Computed values

Compound & Symmetry & Functional & Result \\
\hline
YAuAgIn & F-43m & HSE06 hybrid DFT & unit cell volume (Z = 4) 336.6 Å³; volume per atom 21.04 Å³ \\
Pt3P4 & P2_1/c & r2SCAN+rVV10 & unit cell volume 234.6 Å³; number of atoms in the cell 14 \\
Mo4AlSi3Ge4 & Imm2 & DFT (PBEsol) & unit cell volume 341.2 Å³; number of atoms in the cell 24 \\
MoCoRh5Pb & Pmmm & DFT-LDA & unit cell volume (Z = 1) 111.8 Å³ \\
Mg14AlCrO16 & Pmmm & r2SCAN+U & unit cell volume 302.4 Å³; number of formula units Z 1 \\
Co3NiSi4 & R3 & DFT (PBEsol) & unit cell volume (hexagonal axes, Z = 3) 255.9 Å³ \\
Cr4Zn2CAs & P-3m1 & PET-OMat-S (machine-learned potential) & unit cell volume (8 atoms) 98.40 Å³ \\
Ti5VCN5 & P3m1 & HSE03 & unit cell volume 111.3 Å³; number of atoms in the cell 12; volume per atom 9.277 Å³ \\
Mg5BeAl8Si6C15 & Cmcm & DFT-LDA & unit cell volume 1467 Å³; number of atoms in the cell 140 \\
Hf5MnZn4 & P4/mmm & r2SCAN meta-GGA & unit cell volume (Z = 1) 172.6 Å³; volume per atom 17.26 Å³ \\
SrCa2O3 & P-3m1 & r2SCAN meta-GGA & unit cell volume (6 atoms) 89.91 Å³; volume per atom 14.99 Å³ \\
Mg2PoTe & I-42d & HSEsol & unit cell volume 553.8 Å³; number of atoms in the cell 16 \\
BaWN3 & P1 & r2SCAN meta-GGA & unit cell volume 191.9 Å³; number of atoms in the cell 10 \\
MgMo5Se8 & F-43m & r2SCAN meta-GGA & unit cell volume (56 atoms) 1208 Å³; volume per atom 21.57 Å³ \\
Sr2ZrPbO6 & I4/m & SevenNet-0 (machine-learned potential) & unit cell volume (20 atoms) 297.1 Å³ \\
LaSb & F-43m & r2SCAN meta-GGA & unit cell volume (Z = 4) 385.1 Å³ \\